DFT results

Cd₂Mg₂SeTe₃ (Fmm2) by mBJ -> electron effective mass 0.20 m_0
CaK₆Cl₈ (Fm-3m) by r2SCAN+rVV10 -> electron effective mass 0.48 m_0
Sr₄GeTeI₂ (P2/m) by r2SCAN+rVV10 -> electron effective mass 0.38 m_0
Au₂Rb₃I (I4/mmm) by DFT-r2SCAN -> electron effective mass 0.56 m_0
Rb₂TeCl₄Br₂ (I4/mmm), +0.8% uniaxial strain along [110] by DFT-HSE06 -> electron effective mass 0.56 m_0
tetragonal tungstic oxide (P4/nmm) by DFT-r2SCAN -> electron effective mass 0.29 m_0; vs measured: WO3 (P21/c): electron mass = 0.9 m_e (298 K, approximate value)
In₂CaGeCl₆ (R3) by DFT (LDA) (remark: doubtful) -> electron effective mass 0.85 m_0
Sn₄SSeTe₂ (R3m) by HSE03 (remark: doubtful: the gap is so narrow that the bands may be inverted) -> electron effective mass 0.17 m_0
C₆H₆N₂S (P2₁/c) by r2SCAN+rVV10 -> electron effective mass 20.00 m_0
SnPb₅S₃Te₃ (P3m1), -2.4% uniaxial strain along [0001] by DFT-r2SCAN -> electron effective mass 0.27 m_0
AlB₂AsPSb (Cm) by DFT (LDA) -> electron effective mass 0.39 m_0
BeTe (F-43m), +0.8% biaxial strain in the (111) plane by HLE17 -> electron effective mass 0.41 m_0
SrAsH (R3m) by PBEsol+D3(BJ) -> electron effective mass 0.32 m_0
Ba₃Na₃Sb₂As (P-62m) by r2SCAN+rVV10 -> electron effective mass 0.35 m_0
Cs₆Fr₂Te₃Se (Fmm2) by SCAN -> electron effective mass 0.32 m_0
SrAl₂O₄ (strontium monoaluminate) (Ama2) by DFT-PBEsol -> electron effective mass 0.43 m_0
infinite-layer SrCuO2 (P4/mmm) by DFT-r2SCAN -> electron effective mass 0.75 m_0
PbAl2O4 (Ama2) by DFT-r2SCAN -> electron effective mass 1.00 m_0
C₁₀H₁₀OS (P-1) by r2SCAN+rVV10 -> electron effective mass 3.50 m_0
Hf3Sn2O10 (R-3m) by DFT-r2SCAN -> electron effective mass 0.50 m_0
Zn₂SrAs₂ (I4/mmm) by DFT-r2SCAN -> electron effective mass 0.26 m_0
PdCuRb₂F₆ (I4/mmm) by DFT-r2SCAN -> electron effective mass 2.70 m_0
In₃Hg₂CdSb₃Se₃ (Cm) by DFT-HSE06 (remark: doubtful: the gap is so narrow that the bands may be inverted) -> electron effective mass 0.04 m_0
PbSr₂S₃ (C2/c) by DFT (LDA) (remark: doubtful) -> electron effective mass 0.45 m_0
spinel CrFeZnO₄ (Imma) by r2SCAN+U -> electron effective mass 2.50 m_0
PtSrCl₆ (R-3m) by rVV10 (remark: doubtful) -> electron effective mass 0.40 m_0
CS2 (Pbcn), at 6 GPa by r2SCAN+D3(BJ) (remark: doubtful) -> electron effective mass 0.77 m_0
Se₂S (P1), -3.6% biaxial strain in the (001) plane, other dimensions held by r2SCAN+rVV10 -> electron effective mass 0.31 m_0
TiCdK₂O₄ (I-4), +1.12% shear strain between [001] and [110] by mBEEF -> electron effective mass 0.73 m_0
MgLiK₂Cl₅ (Cmc2₁) by r2SCAN+rVV10 -> electron effective mass 0.44 m_0
MnMg₃Se₄ (Pmn2₁) by r2SCAN+rVV10 -> electron effective mass 0.28 m_0
YZn2SbO6 (R3) by SG4 -> electron effective mass 0.30 m_0